When ThCuKSeS2 (Cmcm, No. 63) is calculated with r2SCAN+rVV10, the electron effective mass mn* (density of states) is 1.2 m_0, the effective conduction band density of states (300 K) is 3.4e+19 cm^-3, the energy of the next conduction band above the lowest one is 0.13 eV, the effective mass (holes) is 1.2 m_0, the effective hole mass for density of states calculations is 2.9 m_0 and the Nv at 300 K is 1.2e+20 cm^-3.

We ran r²SCAN on SrFe4As12 (Im-3) and found that its cell volume per atom is 17.1 Å3/atom.

We ran HSEsol on PdKCsH2 (R3m, No. 160) and found that its calculated direct band gap is 2.730 eV.

When Y6LaTe8 (Fm-3m, No. 225) is calculated with r2SCAN+rVV10, the mean Bader atomic volume of lanthanum is 23.7 Å³, the mean Bader atomic volume of yttrium is 17.1 Å³ and the mean Bader atomic volume of tellurium is 42.0 Å³.

We ran GGA-PBEsol on PdTaGe (P-6m2, No. 187) and found that its lowest optical phonon frequency at Γ (imaginary shown as negative) is 81.06 cm⁻¹, its phonon contribution to the basal-plane electrical resistivity at 300 K is 48.47 μΩ cm, its phonon-limited resistivity along the c axis at 300 K is 47.02 μΩ cm, its electron-phonon coupling parameter is 0.723 and its electron mean free path λ (300 K) is 2.898 nm.

We ran r²SCAN on IrCuF6 (P-1, No. 2) and found that its Cu RMS displacement per axis at 0 K is 0.042 angstrom, its Ir RMS displacement per axis at 0 K is 0.030 angstrom and its F RMS displacement per axis at 0 K is 0.062 angstrom.

When VPt6Au (P4/mmm) is calculated with r²SCAN, the modulus of elasticity in shear is 76.3 GPa, the modulus of elasticity is 207 GPa, the lateral contraction ratio ν is 0.36, the ρ is 19.3 g/cm³, the inverse volume compressibility is 244 GPa and the universal anisotropy index A^U is 0.26.

We ran r2SCAN+rVV10 on Y6Si2TeSe3 (C2/m) and found that its reflectance at 450 nm is 31 %, its reflectance at 550 nm is 30 %, its reflectance at 633 nm is 34 % and its reflectance at 650 nm is 35 %.

When SnCdP2 chalcopyrite(1 1 0) (SnCdP2 termination above SnCdP2) is calculated with r2SCAN+rVV10, the specific surface energy is 0.83 J m⁻².

When Sn3GaBa3 (C2/m, No. 12) is calculated with r²SCAN, the stiffness matrix element C46 is -1.1 GPa.

When AgPrSb2 (P4/nmm, No. 129) is calculated with r²SCAN, the relative increase in electrical resistivity with temperature at 300 K is 0.35 % per K, the ρ(77 K) is 4.8 μΩ cm, the 8 nm wire resistivity at 300 K along the best of three axes is 41 μΩ cm, the current-weighted MFP at 300 K is 11 nm, the τ_Drude (300 K) is 9.5 fs and the electronic thermal conductivity κe at 300 K estimated using the Wiedemann-Franz law is 30 W/mK.

We ran r²SCAN on Fe3Se4 (I4_1, No. 80) and found that its conduction-band effective mass parallel to the ab plane is 2.8 m_0 and its electron m* (∥ c) is 4.5 m_0.